DFT results

Calculations on Cs3IF2 in Immm with r2SCAN+rVV10 shifted to the HSE06 gap yield a photon energy hν at the 1 per micron onset of direct absorption of 5.39 eV, a theoretical absorption onset energy minus bandgap of 0.11 eV, a photon energy hν at the 10 per micron onset of direct absorption of 5.97 eV, a direct absorption coefficient at 589 nm of 0.00 per μm and a theoretical maximum power conversion efficiency of a 0.5 μm thick solar cell from direct absorption of 0.0 %.
Calculations on ordered Rb₀.₂K₀.₈I in I4/mmm with r2SCAN shifted to the HSE06 gap + SOC yield a photon energy hν at the 1 per micron onset of direct absorption of 4.70 eV, a theoretical absorption onset energy minus bandgap of 0.02 eV, a photon energy hν at the 10 per micron onset of direct absorption of 5.68 eV, a direct absorption coefficient at 589 nm of 0.00 per μm and a theoretical maximum power conversion efficiency of a 0.5 μm thick solar cell from direct absorption of 0.0 %.
With r2SCAN+rVV10 shifted to the HSE06 gap, we obtain for PaSnI6 in C2/m a photon energy hν at the 1 per micron onset of direct absorption of 3.73 eV, a theoretical absorption onset energy minus bandgap of 1.05 eV, a photon energy hν at the 10 per micron onset of direct absorption of 4.33 eV, a direct absorption coefficient at 589 nm of 0.00 per μm and a theoretical maximum power conversion efficiency of a 0.5 μm thick solar cell from direct absorption of 0.9 %.
With r2SCAN shifted to the HSE06 gap, we obtain for Ba<sub>3</sub>InB<sub>9</sub>O<sub>18</sub> in P6<sub>3</sub>/m, no. 176 a photon energy hν at the 1 per micron onset of direct absorption of 7.32 eV, a theoretical absorption onset energy minus bandgap of 0.53 eV, a photon energy hν at the 10 per micron onset of direct absorption of 7.99 eV, a direct absorption coefficient at 589 nm of 0.00 per μm and a theoretical maximum power conversion efficiency of a 0.5 μm thick solar cell from direct absorption of 0.0 %.
Calculations on ScRhCl<sub>6</sub> in C2, no. 5 with r2SCAN+rVV10 shifted to the HSE06 gap yield a photon energy hν at the 1 per micron onset of direct absorption of 3.57 eV, a theoretical absorption onset energy minus bandgap of 0.16 eV, a photon energy hν at the 10 per micron onset of direct absorption of 3.70 eV, a direct absorption coefficient at 589 nm of 0.00 per μm and a theoretical maximum power conversion efficiency of a 0.5 μm thick solar cell from direct absorption of 1.0 %.
With r2SCAN+rVV10 shifted to the HSE06 gap, we obtain for C<sub>7</sub>H<sub>12</sub>O<sub>10</sub>SZn in Cc, no. 9 a photon energy hν at the 1 per micron onset of direct absorption of 4.29 eV, a theoretical absorption onset energy minus bandgap of 0.00 eV, a photon energy hν at the 10 per micron onset of direct absorption of 4.32 eV, a direct absorption coefficient at 589 nm of 0.00 per μm and a theoretical maximum power conversion efficiency of a 0.5 μm thick solar cell from direct absorption of 0.0 %.
Calculations on MgSe in P63/m with r2SCAN+rVV10 shifted to the HSE06 gap yield a photon energy hν at the 1 per micron onset of direct absorption of 3.96 eV, a theoretical absorption onset energy minus bandgap of 0.08 eV, a photon energy hν at the 10 per micron onset of direct absorption of 4.72 eV, a direct absorption coefficient at 589 nm of 0.00 per μm and a theoretical maximum power conversion efficiency of a 0.5 μm thick solar cell from direct absorption of 0.1 %.
Calculations on MgZn<sub>2</sub>O<sub>3</sub> in Cc, no. 9 with r2SCAN shifted to the HSE06 gap yield a photon energy hν at the 1 per micron onset of direct absorption of 3.28 eV, a theoretical absorption onset energy minus bandgap of 0.03 eV, a photon energy hν at the 10 per micron onset of direct absorption of 3.97 eV, a direct absorption coefficient at 589 nm of 0.00 per μm and a theoretical maximum power conversion efficiency of a 0.5 μm thick solar cell from direct absorption of 2.4 %.